Simulation summary

## D023 ZrAl₃ [I4/mmm, tetragonal], XPS Zr 3d5/2 signal
HSE results
BE relative to E_F: 177.75 eV

## B2 Ba1 Ir2 [I4/mmm, tetragonal], XPS Ba 3d signal, reference: barium, in space group 229
r²SCAN results
BE relative to E_F: 779.76 eV
ΔBE: -0.74 eV
initial-state CLS: -1.23 eV
final-state contribution to the core-level shift: 0.49 eV

## Mg3 Ni2 Y4 [P2/m, monoclinic], XPS Y 3d signal, reference: yttrium, in space group 194
r²SCAN results
BE relative to E_F: 155.89 eV
ΔBE: 0.09 eV
initial-state CLS: -0.06 eV
final-state contribution to the core-level shift: 0.15 eV

## Ag1 In4 Mn1 S8 [R3m, rhombohedral], XPS Ag 3d5/2 signal
HSE results
BE relative to E_F: 364.69 eV

## D019 WCo₃ [P6₃/mmc, hexagonal], XPS W 4f signal, reference: tungsten, in space group 229
r²SCAN results
BE relative to E_F: 31.36 eV
ΔBE: -0.04 eV
initial-state CLS: 0.09 eV
final-state contribution to the core-level shift: -0.13 eV

## Bi1 In1 [P4/nmm, tetragonal], XPS Bi 4f7/2 signal
HSE results
BE relative to E_F: 155.20 eV

## B2 C1 Gd1 Rh2 [I4/mmm, tetragonal], XPS C 1s signal, reference: graphite, in space group 194
r²SCAN results
BE relative to E_F: 281.49 eV
ΔBE: -2.91 eV
initial-state CLS: -1.56 eV
final-state contribution to the core-level shift: -1.34 eV

## In3 Pt2 [P-3m1, trigonal], XPS In 3d signal, reference: indium, in space group 139
r²SCAN results
BE relative to E_F: 444.11 eV
ΔBE: 0.21 eV
initial-state CLS: 0.01 eV
final-state contribution to the core-level shift: 0.20 eV

## Cu1 Pt7 [Fm-3m, cubic], XPS Pt 4f signal, reference: platinum, in space group 225
r²SCAN results
BE relative to E_F: 71.24 eV
ΔBE: 0.17 eV
initial-state CLS: 0.01 eV
final-state contribution to the core-level shift: 0.16 eV

## Rh12 Si7 Y2 [P-3, trigonal], XPS Si 2p signal, reference: silicon, in space group 227
r²SCAN results
BE relative to E_F: 98.86 eV
ΔBE: 0.07 eV
initial-state CLS: 0.23 eV
final-state contribution to the core-level shift: -0.16 eV

## Al21 Pd8 [I4₁/a, tetragonal], XPS Pd 3d signal, reference: palladium, in space group 225
r²SCAN results
BE relative to E_F: 337.82 eV
ΔBE: 2.74 eV
initial-state CLS: 2.00 eV
final-state contribution to the core-level shift: 0.73 eV

## Nb3 S6 Sn1 [P6₃22, hexagonal], XPS Nb 3d signal, reference: niobium, in space group 229
r²SCAN results
BE relative to E_F: 203.41 eV
ΔBE: 1.11 eV
initial-state CLS: 1.12 eV
final-state contribution to the core-level shift: -0.02 eV